Calculated properties

| Formula | Theory | Barrier height for electrons going from ZrSe<sub>3</sub> to WS<sub>2</sub> [eV] |
|---|---|---|
| vertical WS<sub>2</sub>/ZrSe<sub>3</sub> heterostructure of monolayers | r2SCAN+rVV10 with HSE06 band edges | 0.795 |